First-principles data

We ran r2SCAN meta-GGA on the 119Sn Mössbauer spectrum of Ca2RhIrSn4 (space group Amm2) and found that its mean isomer shift against CaSnO3 or SnO2 is 1.80 mm/s.
When the Mössbauer signal from 119Sn nuclei in Pt₂Sn₃ (space group P6₃/mmc) is calculated with r2SCAN meta-GGA, the mean isomer shift against CaSnO3 or SnO2 is 1.92 mm/s.